| crystal | space group | system | method | remark | result |
|---|---|---|---|---|---|
| NiMgV2O7 | P21/c | random substitutional alloy | r2SCAN+U | - | V/N 11.5 Å3/atom |
| ZnPtTeO6 | P-31c | at 600 K | r²SCAN | - | 50% quantile of the κL-weighted phonon frequency distribution for a 100 nm grain size 82 cm^-1; 90% quantile of the κL-weighted phonon frequency distribution for a 100 nm grain size 282 cm^-1 |
| CrHgO4 | Cmcm | - | r²SCAN | - | electron Fröhlich parameter αe 3.41; electron-polaron binding energy Eb 145 meV; hole Fröhlich parameter αh 2.94; stabilisation energy of the hole polaron 120 meV; polaron mass for holes 2.8 m_0; mean polar LO phonon energy 39 meV |
| (110) pyrochlore Gd2Hf2O7 surface | - | - | PET-MAD, on structures that it relaxed and DFT didn't | on (110), O next to Gd, H to O | machine-learned force field (MLFF) energy of side-by-side H2O dissociation products at MLFF-optimized geometries -1.09 eV |